DFT results

YLaO3 (R32); HSE06+BSE (remark: doubtful); binding energy of the lowest direct exciton 0.552 eV; energy of the lowest bright exciton 5.146 eV; refractive index at 589 nm with excitons 2.087
cubic perovskite KMnCl$_3$, -3% (111) biaxial strain; G0W0+BSE; binding energy of the lowest direct exciton 1.132 eV; energy of the lowest bright exciton 5.664 eV; refractive index at 589 nm with excitons 1.722